- HfPtS₂Se₂ (space group Imm2, orthorhombic): MACE-MPA-0 (machine-learned potential) unit-cell volume 550.7 Å³, number of atoms in the cell 24, volume per atom 22.94 Å³
- PtGaF₆ (space group C2/m, monoclinic): r2SCAN+rVV10 cell volume 200.8 Å³, number of atoms in the cell 16
- Y₁₅ScAu₁₆ (space group Fm3̄m, cubic): r²SCAN unit cell volume (128 atoms) 2924 Å³
- RbSnP (space group P6₃mc, hexagonal): r2SCAN+rVV10 volume of the unit cell 185.5 Å³, number of atoms in the cell 6
- BAl₇P₈ (space group R3m, rhombohedral): GGA-PBEsol volume of the unit cell (hexagonal axes, Z = 3) 931.1 Å³
- L12 TaAl₃: r²SCAN cell volume 62.53 Å³, number of formula units Z 1, volume per atom 15.63 Å³
- anti-CdI2-type Ta₂C: HSEsol volume of the conventional unit cell 40.55 Å³, number of formula units Z 1
- Sr₂Ni₃AgAs₄ (space group P4̄m2, tetragonal): r²SCAN volume of the conventional unit cell (10 atoms) 182.8 Å³
- Al₄P₃As (space group Amm2, orthorhombic): rSCAN unit-cell volume 337.0 Å³, number of formula units Z 2
- L12 TiCo₃ (space group Pm3̄m, cubic): GGA-PBEsol volume of the unit cell (Z = 1) 44.95 Å³
- CsSnICl₂ (space group P4/mbm, tetragonal): HSE volume of the unit cell 383.3 Å³, number of atoms in the cell 10
- ZrTi₂S (space group Cmcm, orthorhombic): vdW-DF-cx cell volume (Z = 4) 257.4 Å³
- rock salt UN: AM05 conventional cell volume (8 atoms) 110.3 Å³, volume per atom 13.79 Å³
- SrLiSb (space group P6₃/mmc, hexagonal): WC unit cell volume (6 atoms) 164.1 Å³, volume per atom 27.35 Å³
- Au4Cd3Zn (space group Im-3m): r²SCAN unit cell volume 289.3 Å³, number of formula units Z 2, volume per atom 18.08 Å³
- chalcopyrite ZnSnAs₂ (space group I4̄2d, tetragonal): PBEsol+D3 volume of the unit cell 389.3 Å³, number of formula units Z 4
- In2Te2BrI (space group Cm): PET-OMat-S+D3(BJ) (machine-learned potential) unit cell volume 439.1 Å³, number of atoms in the cell 12
- LiRuIn2 (space group Fm-3m): GGA-PBEsol unit-cell volume (16 atoms) 265.5 Å³, volume per atom 16.59 Å³
- Na₃BeF₅ (space group P4̄3m, cubic): r²SCAN conventional cell volume 111.1 Å³, number of formula units Z 1
- Na₂BeB₂O₅ (space group C2/c, monoclinic): r²SCAN unit cell volume 410.8 Å³, number of atoms in the cell 40, volume per atom 10.27 Å³
- NiVN (space group P4/nmm, tetragonal): r²SCAN cell volume (Z = 2) 56.64 Å³
- pyrite-type SiAs₂: BEEF-vdW unit cell volume 230.0 Å³, number of formula units Z 4
- MgCo16Ru47 (space group Cm): r²SCAN unit cell volume (Z = 2) 1640 Å³
- Ti₂Ge (space group P4/nmm, tetragonal): HSE12s unit cell volume 96.61 Å³, number of formula units Z 2